DFT-HSE06 run on Li4Ta3NbO12 [R3] finished: net magnetic moment per f.u. = 0.00 μB
r2SCAN+rVV10 run on MnSe [R-3m, No. 166] finished: net magnetic moment per f.u. = 0.00 μB
DFT (LDA) run on Zr2FeHg [P4/mmm, No. 123] finished: net magnetic moment per f.u. = 0.36 μB
r2SCAN+rVV10 run on RbNaTe [P4/nmm] finished: net magnetic moment per f.u. = 0.00 μB
DFT-r2SCAN run on V3W6Mo2 [C2/m, No. 12] finished: net magnetic moment per f.u. = 0.00 μB
DFT-r2SCAN run on CaNi2V2O8 [R-3, No. 148] finished: net magnetic moment per f.u. = 0.00 μB
DFT-r2SCAN run on TiWO4 [I41md, No. 109] finished: net magnetic moment per f.u. = 0.00 μB
DFT-PBE run on LaAgPb [P63mc] finished: net magnetic moment per f.u. = 0.00 μB
DFT-HSE06 run on ilmenite MnIrO3 (remark: not the ground state) finished: net magnetic moment per f.u. = 0.00 μB
DFT-HSE06 run on celestine (SrSO4) [Pnma, No. 62] finished: net magnetic moment per f.u. = 0.00 μB
r2SCAN+rVV10 run on BaFeN [P4/nmm, No. 129] finished: net magnetic moment per f.u. = 0.00 μB
DFT-r2SCAN run on MnCo2Pt8 [C2/m, No. 12] finished: net magnetic moment per f.u. = 10.37 μB
r2SCAN+U run on AgMnF6 [P-1, No. 2] finished: net magnetic moment per f.u. = 2.0 μB
DFT-r2SCAN run on FeRhGe2 [Pmc21, No. 26] finished: net magnetic moment per f.u. = 0.00 μB
rMS-RPBEl run on Ti2Ag3 [I4/mmm, No. 139] (remark: another spin order may be lower) finished: net magnetic moment per f.u. = 2.18 μB
r2SCAN+rVV10 run on CdGeN2 [Pna21] finished: net magnetic moment per f.u. = 0.00 μB